formula & space group & method & hole eff. mass (ab plane) [mₑ] & c-axis hole effective mass [mₑ] \\
\hline
BeS & P63mc & r2SCAN meta-GGA & 1.1 & 1.5 \\